r²SCAN predicts that PrLuO3 perovskite has a principal EFG component V_zz at the Lu site of 6.65 ×10²¹ V/m², an EFG asymmetry parameter η at the Lu site of 0.65, an abs(C_Q) for Lu of 562 MHz and a Lu NQR frequency ν_NQR (highest line) of 115 MHz.
r2SCAN+U gives Fr2TlVF6 (R-3m, No. 166) a principal EFG component V_zz at the Fr site of 1.50 ×10²¹ V/m², an EFG asymmetry parameter η at the Fr site of 0.00, a principal EFG component V_zz at the Tl site of -0.25 ×10²¹ V/m², an EFG asymmetry parameter η at the Tl site of 0.00, a principal EFG component V_zz at the V site of 8.43 ×10²¹ V/m² and an EFG asymmetry parameter η at the V site of 0.00.
r²SCAN gives ZrZn2 (P6/mmm) a principal EFG component V_zz at the Zr site of -11.9 ×10²¹ V/m², an EFG asymmetry parameter η at the Zr site of 0.00, an abs(C_Q) for Zr of 50.7 MHz, a Zr NQR frequency ν_NQR (highest line) of 15.2 MHz, a principal EFG component V_zz at the Zn site of 5.42 ×10²¹ V/m² and an EFG asymmetry parameter η at the Zn site of 0.00.
r²SCAN predicts that SrRhAgAs (P4/nmm, No. 129) has a principal EFG component V_zz at the Sr site of -5.09 ×10²¹ V/m², an EFG asymmetry parameter η at the Sr site of 0.00, an abs(C_Q) for Sr of 37.5 MHz, a Sr NQR frequency ν_NQR (highest line) of 6.25 MHz, a principal EFG component V_zz at the Rh site of -0.47 ×10²¹ V/m² and an EFG asymmetry parameter η at the Rh site of 0.00.